Simulation summary

Compound & Symmetry & Method & Calculated band gap [eV] \\
\hline
AuTe2Cl & Cmcm & HSE06 & 0.00 \\
BaMgS2 & P4/nmm & HSE06 & 2.96 \\